Calculated properties

HSE06+D3(BJ) gives Al2H2SSe (space group P1) (remark: doubtful: the cell isn't fully relaxed) a cell volume V of 230.4 Å³ and a number of formula units Z of 2.
PBEsol predicts that Al5RhW2 (space group P4/mmm) has a unit cell volume (Z = 1) of 118.0 Å³ and a volume per atom of 14.75 Å³.
r²SCAN+U+rVV10 predicts that MgNiO3 (space group R-3) has a conventional cell volume (hexagonal axes, 30 atoms) of 276.6 Å³ and a volume per atom of 9.220 Å³.
LDA gives Ag2InGaTe4 (space group Fmm2) a conventional cell volume of 975.8 Å³ and a number of atoms in the cell of 32.
HSE06 predicts that colquiriite-type CaF6FeLi has a cell volume V of 225.5 Å³ and a number of atoms in the cell of 18.
r2SCAN gives Ga2LaMgRh2 (space group P-3m1) a volume of the unit cell (Z = 1) of 114.2 Å³.
PBEsol gives Hf2SSeTe2 (space group Imm2) a cell volume V of 328.3 Å³ and a number of formula units Z of 2.
r²SCAN+U gives Cr2NiO24P6V3 (space group P1) a cell volume (Z = 1) of 419.4 Å³.
r2SCAN predicts that B3Al2P3As2 (space group Imm2) has a cell volume of 315.2 Å³ and a number of atoms in the cell of 20.
PBEsol predicts that Cs2HfO3 (space group Cmce) has a volume of the conventional unit cell of 1154 Å³ and a number of formula units Z of 8.
r2SCAN gives BiGa2Mg (space group P4/mmm) a unit-cell volume of 90.92 Å³, a number of atoms in the cell of 4 and a volume per atom of 22.73 Å³.
MACE-MPA-0 (machine-learned potential) gives N5Nb4V (space group Amm2) a unit cell volume of 211.7 Å³, a number of atoms in the cell of 20 and a volume per atom of 10.58 Å³.
PBEsol gives GaN (space group R-3m) a unit-cell volume (hexagonal axes) of 142.9 Å³ and a number of atoms in the cell of 12.
revPBE+D3 gives Cr2FeO4 (space group Fd-3m) (remark: D3 may have made this false) a unit-cell volume (56 atoms) of 579.0 Å³ and a volume per atom of 10.34 Å³.
HSE06 predicts that BiSiSn (space group Cm) has a volume of the conventional unit cell of 152.9 Å³ and a number of atoms in the cell of 6.
optB86b-vdW predicts that Ag3RuS8 (space group P1) has a unit cell volume of 238.7 Å³ and a number of atoms in the cell of 12.
MACE-MPA-0 (machine-learned potential) gives Ga5Mn2Ti (space group I4/mmm) a volume of the conventional unit cell (16 atoms) of 232.3 Å³.
MS-B86bl gives HfMg3Sc4 (space group P4/mmm) a conventional cell volume (8 atoms) of 190.9 Å³.
OFR2 predicts that PtV (space group Pm-3m) has a unit cell volume of 29.63 Å³, a number of formula units Z of 1 and a volume per atom of 14.82 Å³.
PBEsol predicts that rock salt FRb has a cell volume of 176.5 Å³ and a number of formula units Z of 4.
PBE gives MgZn (space group P6_3/mmc) a unit-cell volume of 218.7 Å³, a number of formula units Z of 6 and a volume per atom of 18.22 Å³.
SCAN predicts that tetragonal GeP has a conventional cell volume (4 atoms) of 71.29 Å³ and a volume per atom of 17.82 Å³.
PBEsol predicts that MoRuNi2 (space group Pmmm) has a unit cell volume (Z = 1) of 49.28 Å³.
PBEsol gives CsIn2NaO2 (space group Cm) a unit cell volume (12 atoms) of 292.1 Å³.